When GaAl4P5 in R3m is calculated with GAM, the conventional cell volume (hexagonal axes) is 615.8 Å³ and the number of formula units Z is 3.
When KNa2BO3 in #59 is calculated with r²SCAN, the volume of the unit cell is 185.4 Å³, the number of atoms in the cell is 14 and the volume per atom is 13.24 Å³.
We ran r2SCAN+rVV10 on In4AlN4Sb in #160 and found that its conventional cell volume (hexagonal axes) is 520.5 Å³ and its number of atoms in the cell is 30.
When ordered Mg0.5Cd0.5S in #115 is calculated with HSE06, the unit cell volume is 96.04 Å³ and the number of atoms in the cell is 4.
We ran PBE on Co5Ag6Ni in #156 and found that its cell volume (Z = 1) is 174.0 Å³.
When Ta3GaSi in #26 is calculated with r²SCAN, the cell volume V (Z = 2) is 160.1 Å³ and the volume per atom is 16.01 Å³.
We ran r²SCAN on AlB2-type ZrB2 in P6/mmm and found that its cell volume is 30.87 Å³, its number of atoms in the cell is 3 and its volume per atom is 10.29 Å³.
When BaYPt2 in #123 is calculated with r²SCAN, the unit cell volume is 97.56 Å³ and the number of formula units Z is 1.
When Ca3Pt4Cd8 in #225 is calculated with r²SCAN, the unit-cell volume is 2486 Å³ and the number of formula units Z is 8.
We ran r²SCAN on SrLa3SbSe4 in #2 and found that its unit cell volume is 621.2 Å³ and its number of formula units Z is 2.
We ran PBEsol on Ir2PdGa in P4/mmm and found that its unit cell volume (4 atoms) is 56.44 Å³.
When Pt3ZrO in #221 is calculated with r2SCAN+rVV10, the unit cell volume is 78.44 Å³ and the number of atoms in the cell is 5.
We ran SevenNet-l3i5+D3(BJ) (machine-learned potential) on Rb2PdO2 in #71 and found that its conventional cell volume (10 atoms) is 182.5 Å³ and its volume per atom is 18.25 Å³.
When SrPbPI in #25 is calculated with LDA, the cell volume is 163.3 Å³ and the number of atoms in the cell is 4.
We ran LC-ωPBE on Li2AgAl3Te6 in #157 and found that its unit-cell volume (12 atoms) is 304.6 Å³ and its volume per atom is 25.38 Å³.
We ran r2SCANh on Ba4Ru3O10 in #64 and found that its unit cell volume (Z = 4) is 998.2 Å³.